Computed values

Formula	Symmetry	Theory	Result
ZrTiCSe	P-6m2	PBEsol	unit-cell volume (Z = 2) 116.0 Å³
SrGd₂NiO₅	Immm	rigid-ion Morse (force field)	unit cell volume (Z = 2) 253.6 Å³; volume per atom 14.09 Å³
Hf₄AuZnN₂	P-6m2	HISS+SOC	volume of the unit cell (8 atoms) 125.3 Å³
Sr₅Mg₆Hg₄P₁₀	C2/m	r²SCAN	cell volume V 1172 Å³; number of formula units Z 2; volume per atom 23.43 Å³
barium disilicide (BaSi₂)	P4₃32	SevenNet-0 (machine-learned potential)	cell volume V (Z = 4) 309.4 Å³
Sr₂Co₃O₅	Immm	rigid-ion Morse (force field)	cell volume V 261.5 Å³; number of formula units Z 2
CaSc2Rh3	P4/mmm	r²SCAN	unit cell volume (Z = 1) 105.2 Å³
potassium hexafluororhenate(IV) (K₂ReF₆)	P4₂/mnm	r²SCAN	cell volume V 338.6 Å³; number of atoms in the cell 18